Simulation summary

| crystal | space group | method | refractive index | birefringence |
|---|---|---|---|---|
| SnTiO4 | P2/c | r²SCAN, of the electrons alone, at long wavelengths | 2.297 | 0.087 |